Calculated properties

DFT (PBEsol) run on Y-Au-Zn compound Y3AuZn2 in P4/mmm finished: unit-cell volume (6 atoms) = 131.6 Å³
r²SCAN+rVV10 run on NaNbS2 in P-6m2 finished: cell volume (4 atoms) = 71.16 Å³